Q: What does DFT (r2SCAN) give for Fe3Ni in R-3m (remark: metallic, and in good metals electrons carry most of the heat)?
A: The bulk-to-shear modulus ratio is 2.17, the vl is 6.11 km s⁻¹, the transverse wave speed cT is 3.27 km s⁻¹, the mean sound velocity vm is 3.65 km s⁻¹, the Debye temperature TD is 481 K and the κL,min is 1.4 W m-1 K-1.